DFT results

Q: What does DFT-HSE06 give for MnAl(AsO4)2 (C2)?
A: The magnetic moment per formula unit is 4.00 μB.

Task: estimate the r²SCAN+rVV10 result for Zn4SiPo6 (C222).
Answer: magnetic moment per formula unit 0.00 μB

Q: What does r²SCAN+rVV10 give for Ga7Se10 (I-4, No. 82)?
A: The magnetic moment per formula unit is 0.00 μB.

Task: estimate the DFT-r2SCAN result for Mo3Al4B2 (C2/m) (remark: the magnetic order is undecided).
Answer: magnetic moment per formula unit 0.28 μB